Calculated properties

cesium potassium telluride (CsKTe) [F-43m] / GGA-PBEsol / unit-cell volume (Z = 4): 611.3 Å³
K2 Se2 Te1 [Immm] / r2SCAN+rVV10 / unit-cell volume (Z = 2): 304.2 Å³
zinc silicon nitride [P3m1] / MACE-MPA-0+D3(BJ) (machine-learned potential) / unit-cell volume: 42.35 Å³ / number of formula units Z: 1
Hf1 O8 Si2 Zr1 [I-4m2] / r2SCAN meta-GGA / unit-cell volume: 260.7 Å³ / number of formula units Z: 2
Br1 N1 Si1 [Iba2] / r2SCAN meta-GGA / unit-cell volume: 467.3 Å³ / number of atoms in the cell: 24 / volume per atom: 19.47 Å³
Mn1 Ni2 Re5 Si8 Y4 [I-42m] / SevenNet-l3i5 (machine-learned potential) / unit-cell volume: 666.2 Å³ / number of formula units Z: 2
intermetallic LiTaPtZn [F-43m] / GGA-PBEsol / unit-cell volume: 227.2 Å³ / number of atoms in the cell: 16 / volume per atom: 14.20 Å³
Ge4 S3 Sn1 Te2 [R3m] / PET-OMAD-S (machine-learned potential) / unit-cell volume (hexagonal axes, 30 atoms): 687.2 Å³ / volume per atom: 22.91 Å³